formula	space group	theory	direct optical absorption onset E_onset at 1 μm⁻¹ [eV]	theoretical energy difference ΔE (absorption onset minus band gap) [eV]	direct optical absorption onset E_onset at 10 μm⁻¹ [eV]	α_direct at λ = 589 nm [per μm]	theoretical maximum power conversion efficiency of a 0.5 μm thick solar cell from direct absorption [%]
Cd1 Fr1 Gd1 Se3	Cmcm, orthorhombic	r2SCAN+rVV10 shifted to the HSE06 gap	3.05	0.08	3.34	0.00	4.1
HfO2	C2/m	r2SCAN shifted to the HSE06 gap	6.90	0.31	6.98	0.00	0.0
Ge1 In1 O6 Ta1	P-31c, trigonal	r2SCAN shifted to the HSE06 gap	5.15	0.39	5.55	0.00	0.0
C4H10N2S	P21/c, monoclinic	r2SCAN+rVV10 shifted to the HSE06 gap	5.12	0.08	5.30	0.00	0.0
O2 P2 S6 Sr3	P-3m1, trigonal	r2SCAN shifted to the HSE06 gap	3.73	0.91	5.03	0.00	0.5
Al3 Na7 O8	P-1, triclinic	r2SCAN shifted to the HSE06 gap	4.88	0.36	5.70	0.00	0.0
Fe1 Lu1 O6 Te1	P-31c, trigonal	r2SCAN+U shifted to the HSE06 gap	3.94	0.05	4.52	0.00	0.1
Ca1 I1 Lu1 O6	P-31c, trigonal	r2SCAN shifted to the HSE06 gap	4.97	0.39	5.46	0.00	0.0
Ba3 O9 Te2	R-3c, rhombohedral	r2SCAN shifted to the HSE06 gap	4.86	0.35	5.55	0.00	0.0
Br8 Cs3 Rb3 V1	R-3m, rhombohedral	r2SCAN+U+rVV10 shifted to the HSE06 gap	5.27	1.74	5.70	0.00	0.0
K2CrCl5·H2O	Pnma	r2SCAN+U shifted to the HSE06 gap	4.40	0.11	4.79	0.00	0.0
C-type vanadium(III) metaphosphate	-	r2SCAN+U shifted to the HSE06 gap	3.51	0.18	5.74	0.00	0.9